First-principles data

According to HSE06+D3(BJ), rhombohedral SnGe3P4 (No. 166) (remark: doubtful: it includes the strain energy of another functional's geometry) has an energy per atom referenced to the C2/m atomic arrangement of 7.409 meV atom⁻¹.